Calculated properties

| compound | symmetry | system | experimental value | functional | remark | result |
|---|---|---|---|---|---|---|
| Na3Ca2BiO6 | Fddd | at 300 K | - | DFT-r2SCAN | - | κL along a 4.0 W/mK; b-axis lattice thermal conductivity 3.9 W/mK; c-axis phonon thermal conductivity kph 3.7 W/mK |
| GaAl2P3 | P3m1 | +1.6% uniaxial strain along [0001], other dimensions held | - | DFT-PBEsol | - | lowest Γ-point phonon frequency excluding acoustic modes (imaginary reported as negative) 85.20 cm^-1 |
| BeAl2SiN4 | I-4 | - | - | DFT-HSE06 | - | calculated smallest valence-to-conduction band separation at the same k-point 4.68 eV; density 3.28 g/cm3; E_hull (compound itself excluded from the hull) 41 meV atom⁻¹ |
| K2FeF4 | I4/mmm | - | - | r²SCAN+U | - | vib. free energy (50 K) 36 meV atom⁻¹; vib. free energy (100 K) 33 meV atom⁻¹; vib. free energy (200 K) 15 meV atom⁻¹; vib. free energy (298 K) -13 meV atom⁻¹; vib. free energy (600 K) -141 meV atom⁻¹; vib. free energy (1000 K) -370 meV atom⁻¹ |
| Ba2PtSe | P4/mmm | - | - | PET-MAD-S 1.6+D3(BJ) (machine-learned potential) | - | lowest Γ-point phonon frequency excluding acoustic modes (imaginary reported as negative) 41.58 cm^-1 |
| Ga5N2P2As | Imm2 | (100) surface, 5.5 Å film | - | DFT-r2SCAN | - | specific surface energy 1.02 J m⁻² |
| CaCuO2 | Cmmm | - | - | r²SCAN shifted to the HSE06 gap | - | long-wavelength refractive index 2.24; electronic contribution to the dielectric constant 5.00; RI at 589 nm 2.38; long-wavelength birefringence 0.486; birefringence Δn at 589 nm 0.641; reciprocal dispersive power 9.9 |
| CoCrS2Br2 | - | 2D slab, -2% uniaxial strain along a shortest lattice vector | - | DFT-HSE06 | - | E_vac − E_VBM 6.65 eV |
| BaZnP2O7 | P-1 | Li on Zn's site | - | r²SCAN with HSE06 band edges | further charges may be stable | full width at half maximum of the emission band at 300 K for electron capture at charge 0 0.81 eV |
| LaRh2SnP | P4/nmm | - | - | DFT-r2SCAN | - | lanthanum 5d density of states at the Fermi energy per eV per lanthanum atom 0.58; lanthanum 4f density of states at the Fermi energy per eV per lanthanum atom 0.069; rhodium 4d density of states at the Fermi energy per eV per rhodium atom 0.62; tin 5s density of states at the Fermi energy per eV per tin atom 0.039; tin 5p density of states at the Fermi energy per eV per tin atom 0.27; phosphorus 3p density of states at the Fermi energy per eV per phosphorus atom 0.41 |
| FeRh2Ir | Cmmm | - | - | DFT-r2SCAN | - | Drude plasma energy ħΩ_p 6.07 eV; RMS Fermi velocity 4.66 ×10⁵ m/s; ρ0λ product 7.03 ×10⁻¹⁶ Ω m²; ωp,min 5.25 eV; maximum plasma frequency 7.38 eV; ρλ product along the best axis 5.19 ×10⁻¹⁶ Ω m² |
| MnPt7 | I4/mmm | point defect Mg_Mn, 1 in 4 | - | DFT-r2SCAN | doubtful | cell spin magnetic moment 5.893 Bohr magnetons |
| MnSb3(PO4)6 | P1 | - | - | r²SCAN+U | - | B/G 1.88; longitudinal acoustic velocity 5.75 km s⁻¹; transverse speed of sound 3.21 km s⁻¹; Debye sound velocity vD 3.57 km s⁻¹; Debye temperature 452 K; κL,min 1.2 W/mK |
| FeB-type HfSi | Pnma | - | - | DFT-r2SCAN | - | Hf 5d PDOS per atom integrated over occupied states 3.3; occupied Hf 5d band center relative to the Fermi level -2.77 eV; Si 3p PDOS per atom integrated over occupied states 2.9; occupied Si 3p band center relative to the Fermi level -4.17 eV |
| zincblende magnesium selenide | - | +1.5% biaxial strain in the (001) plane | unstrained MgSe (rock salt, Fm-3m): refractive index 2.44 (at 589 nm) | DFT-r2SCAN | - | onset energy of strong light absorption (abs. coeff. 10/μm) 4.474 eV; R(589 nm) 14.18 %; RI at 589 nm 2.208; imaginary refractive index (589 nm) 0.000; RI at 193 nm 1.916; imaginary refractive index (193 nm) 1.747 |
| SrCaAg | C2/m | - | - | DFT-r2SCAN | - | E_form -0.17 eV atom⁻¹ |
| BaGa2B2O7 | Cmcm | at 600 K | - | DFT-r2SCAN | - | κL along a 1.8 W/mK; b-axis lattice thermal conductivity 2.1 W/mK; c-axis phonon thermal conductivity kph 2.4 W/mK |
| low-temperature Ag7PS6 argyrodite | - | point defect Cu_i, in the growth that favours it most | - | r²SCAN with HSE06 band edges | further charges may be stable | energy of defect formation with the Fermi level at the gap centre 0.62 eV |
| MnAlSi | P4/nmm | - | - | DFT-r2SCAN | - | V/N 13.9 Å³/atom |
| BiAlS2 | C2/c | - | - | DFT-r2SCAN | - | elastic stiffness constant C11 241 GPa; elastic stiffness constant C12 22.8 GPa; elastic stiffness constant C13 27.6 GPa; elastic stiffness constant C22 135 GPa; elastic stiffness constant C23 49.9 GPa; elastic stiffness constant C33 129 GPa |
| Ba3IrAu | P21/m | - | - | DFT-r2SCAN | - | elastic stiffness constant C11 36.4 GPa; elastic stiffness constant C12 19.5 GPa; elastic stiffness constant C13 18.4 GPa; elastic stiffness constant C22 61.0 GPa; elastic stiffness constant C23 22.1 GPa; elastic stiffness constant C33 23.2 GPa |
| C6H19N4O7P | P21 | - | - | r²SCAN+rVV10 | - | E above hull 80 meV atom⁻¹; E_coh per atom 4.32 eV atom⁻¹; density 1.63 g/cm3 |
| Sr2MgAg2 | C2/c | - | - | DFT-r2SCAN | - | reflectivity at 450 nm 72 %; reflectivity at 550 nm 73 %; reflectivity at 633 nm 76 %; reflectivity at 650 nm 76 % |
| Sr3SiH2 | Cmcm | - | - | ωB97X | - | calculated smallest valence-to-conduction band gap at the same k-point 4.625 eV |